[optB88-vdW] monoclinic LaRh [P21/m]: unit cell volume (Z = 2) = 97.57 Å³
[BEEF-vdW] C12H4I4Se2S4 [P-1]: conventional cell volume = 549.1 Å³, number of formula units Z = 1